Computed values

| compound | symmetry | method | conventional cell volume (Z = 1) [Å³] |
|---|---|---|---|
| CaAg5 | P6/mmm | r2SCAN | 124.6 |